According to DFT-r2SCAN, Pt₃Sb in I4/mmm has a V_zz(Sb) of 4.39 ×10²¹ V/m², a (V_xx − V_yy)/V_zz at the Sb site of 0.00, a size of the Sb NMR quadrupolar coupling C_Q of 57.7 MHz and a highest ν_NQR(Sb) of 17.3 MHz.

At the DFT-r2SCAN level, F₅ORu₂ in P3₁21 shows a V_zz(Ru) of -11.3 ×10²¹ V/m², a (V_xx − V_yy)/V_zz at the Ru site of 0.41, a size of the Ru NMR quadrupolar coupling C_Q of 126 MHz, a highest ν_NQR(Ru) of 36.6 MHz, a V_zz(O) of -4.98 ×10²¹ V/m² and a (V_xx − V_yy)/V_zz at the O site of 0.42.